When the (110) face of tetragonal NiScON (space group P4/mmm) (terminated by NiScON over NiScON) is calculated with r2SCAN, the calculated forbidden gap width at the crystal surface is 0.67 eV.

When the (10-1) surface of Sn2Se3S (space group P-1) (ending in Se (out of Sn2Se3) over S, Sn2Se2 (out of Sn2Se3) and Sn2Se3) is calculated with r2SCAN+rVV10, the calculated forbidden gap width at the crystal surface is 0.61 eV.

We ran r2SCAN on the (101) face of tetragonal MgZrN2 (space group I41/amd) (terminated by MgN over ZrN) and found that its calculated forbidden gap width at the crystal surface is 1.01 eV.

We ran r2SCAN on the (011) face of triclinic CaSi2O5 (space group P-1) (terminated by Si over O) and found that its calculated forbidden gap width at the crystal surface is 4.31 eV.

When the (111) surface of Ba2Cd2Sb3 (space group C2/m) (ending in Ba over Cd) is calculated with r2SCAN+rVV10, the calculated forbidden gap width at the crystal surface is 0.24 eV.

When the (10-1) face of double perovskite Ca2CrTaO6 (terminated by 2 O over O) is calculated with r2SCAN+U, the calculated forbidden gap width at the crystal surface is 1.91 eV.

We ran r2SCAN on the (110) face of tetragonal CuAlTeO6 (space group P42nm) (terminated by 3 O over Cu2Al2Te2O6) and found that its calculated forbidden gap width at the crystal surface is 0.35 eV.

When the (121) face of orthorhombic HoFeO3 (space group Pnma) (terminated by O over 2 O, O and O) is calculated with r2SCAN+U (remark: 4f levels left out), the calculated forbidden gap width at the crystal surface is 2.15 eV.

When the (010) face of monoclinic Y2MoO6 (space group C2/c) (terminated by 2 O over 2 O, 2 O and Y) is calculated with r2SCAN, the calculated forbidden gap width at the crystal surface is 1.96 eV.

We ran r2SCAN+U on the (11-20) face of double perovskite La2CoFeO6 (space group R-3) (terminated by 2 O over O) and found that its calculated forbidden gap width at the crystal surface is 1.91 eV.

When the (10-14) surface of TlPrTe2 (space group R-3m) (ending in Te over TlPr) is calculated with r2SCAN+rVV10 (remark: 4f levels left out), the calculated forbidden gap width at the crystal surface is 0.72 eV.

When the (30-1) face of monoclinic LaEr3S6 (space group P21/m) (terminated by 2 S over S) is calculated with r2SCAN (remark: 4f levels left out), the calculated forbidden gap width at the crystal surface is 0.67 eV.

When the (10-1) face of monoclinic Sr2YbTaO6 (space group P21/c) (terminated by O over O and O) is calculated with r2SCAN, the calculated forbidden gap width at the crystal surface is 0.82 eV.

When the (11-20) face of trigonal SrCoRuO6 (space group P312) (terminated by 2 O over O) is calculated with r2SCAN+U, the calculated forbidden gap width at the crystal surface is 0.40 eV.